Simulation summary

crystal & symmetry & theory & result \\
\hline
SrV3O8 & C2/m & HSE06 & unit cell volume (Z = 2) 342.0 Å³ \\
PtCu & Pm-3m & MS2 & unit cell volume 26.26 Å³; number of formula units Z 1 \\
Cd2Hg3ZnS6 & Cm & MACE-MPA-0+D3(BJ) (machine-learned potential) & unit cell volume 589.5 Å³; number of atoms in the cell 24 \\
VCr3B2 & Fmm2 & r2SCAN & unit cell volume 228.6 Å³; number of formula units Z 4 \\
ordered Hf0.5Zr0.5Os & Fm-3m & r2SCAN & unit cell volume (16 atoms) 276.8 Å³; volume per atom 17.30 Å³ \\
Li2RuONCl5 & Pmn21 & r2SCAN & unit cell volume 388.2 Å³; number of atoms in the cell 20 \\
lithium metaniobate & P-1 & PBEsol & unit cell volume (Z = 2) 122.5 Å³; volume per atom 12.25 Å³ \\
calcium metaborate & Pbcn & HSE06 & unit cell volume (28 atoms) 312.5 Å³; volume per atom 11.16 Å³ \\